According to r²SCAN, TaCoB (Pnma) has a Co local moment of 0.37 μB.
At the r²SCAN level, V2Rh3Pd (Cmmm) shows a V local moment of 0.91 μB and a Pd local moment of -0.06 μB.
According to r²SCAN, the barium silver copper fluoride BaAg2CuF6 (P2_1/c) has a Cu local moment of 0.77 μB.
According to r²SCAN+rVV10, the barium manganese plutonium selenide Ba2MnPuSe5 (Cmc2_1) has a Mn local moment of 4.10 μB and a Pu local moment of 4.40 μB.
According to r²SCAN, intermetallic Mg2FeCo3 (R-3m) has a Mg local moment of -0.13 μB, a Fe local moment of 2.81 μB and a Co local moment of 1.82 μB.
At the r²SCAN level, the vanadium nickel antimonide VNi15Sb4 (P4/mmm) shows a V local moment of 0.19 μB.
At the r²SCAN+U level, Ca2MnV2O8·2H2O (P-1) shows a Mn local moment of 4.18 μB and a V local moment of 0.04 μB.
According to r²SCAN+U, the ytterbium iron fluoride YbFeF6 (R-3) has an Yb local moment of -0.95 μB, a Fe local moment of 4.12 μB and a F local moment of 0.08 μB.